{"formula": "kotulskite (PdTe)", "sg": "P63/mmc", "case": "+2.25% shear strain between [1-100] and [0001]", "xc": "SevenNet-0 (machine-learned potential)", "lowest optical phonon at the zone centre (negative if imaginary) [cm⁻¹]": 44.01}
{"formula": "Rb4Na2PAs", "sg": "P-6m2", "case": "on the lattice of K4Na2PAs", "xc": "PET-MAD-S 1.6 (machine-learned potential)", "lowest optical phonon at the zone centre (negative if imaginary) [cm⁻¹]": 56.00}
{"formula": "Li4SrSb2", "sg": "R-3m", "xc": "PET-OMat-S (machine-learned potential)", "lowest optical phonon at the zone centre (negative if imaginary) [cm⁻¹]": 61.65}
{"formula": "In3GaAlAs5", "sg": "R3m", "xc": "DFT-r2SCAN", "lowest optical phonon at the zone centre (negative if imaginary) [cm⁻¹]": 35.87}
{"formula": "Al4NAs3", "sg": "Amm2", "xc": "PET-OMAD-S (machine-learned potential)", "lowest optical phonon at the zone centre (negative if imaginary) [cm⁻¹]": 48.18}
{"formula": "chalcopyrite-type ZnSnSb2", "xc": "SevenNet-0+D3(BJ) (machine-learned potential)", "lowest optical phonon at the zone centre (negative if imaginary) [cm⁻¹]": 39.84}
{"formula": "ScAuIn", "sg": "F-43m", "xc": "DFT (LDA)", "lowest optical phonon at the zone centre (negative if imaginary) [cm⁻¹]": 148.5}
{"formula": "Ca2InSbO6", "sg": "C2/m", "case": "-0.8% biaxial strain in the (100) plane", "xc": "DFT-r2SCAN", "lowest optical phonon at the zone centre (negative if imaginary) [cm⁻¹]": 62.50, "mean electronic relative permittivity": 3.850, "long-wavelength refractive index (mean over directions)": 1.962}
{"formula": "La3O4I", "sg": "P4/mmm", "xc": "r²SCAN+D3(BJ)-ATM", "lowest optical phonon at the zone centre (negative if imaginary) [cm⁻¹]": 44.61, "mean electronic relative permittivity": 4.370, "long-wavelength refractive index (mean over directions)": 2.090, "birefringence (extraordinary less ordinary index)": -0.146}
{"formula": "Ti3CuZn2", "sg": "P4/mmm", "xc": "DFT-r2SCAN", "lowest optical phonon at the zone centre (negative if imaginary) [cm⁻¹]": 106.8}
{"formula": "CaB4O7", "sg": "Cmcm", "xc": "SevenNet-0 (machine-learned potential)", "lowest optical phonon at the zone centre (negative if imaginary) [cm⁻¹]": 180.9}
{"formula": "Ca2PtGaO6", "sg": "R-3", "case": "at 16 GPa", "xc": "DFT-r2SCAN", "lowest optical phonon at the zone centre (negative if imaginary) [cm⁻¹]": 82.80}